DFT results

Calculations on HgCdZn$_{6}$Se$_{8}$ (P$\bar{4}$2m, No. 111) with GGA-PBEsol yield a lowest optical phonon frequency at Γ (imaginary shown as negative) of 35.93 cm-1.